Calculated properties

Calculations on Sc₃FeAl₃Ge₂ (P6̄2m, no. 189) with DFT-r2SCAN yield a principal component of the electric field gradient at the aluminum site of -2.58 ×10²¹ V/m², a quadrupole asymmetry parameter for aluminum of 0.36, an absolute value of eQV_zz/h at the aluminum nucleus of 9.16 MHz, a highest Al NQR frequency of 2.68 MHz, a principal component of the electric field gradient at the germanium site of -4.98 ×10²¹ V/m² and a quadrupole asymmetry parameter for germanium of 0.00.
With DFT-r2SCAN, we obtain for La₅Ge₂Te (I4/mcm, no. 140) a total spin magnetic moment with spin-orbit coupling of 2.90 μB per formula unit.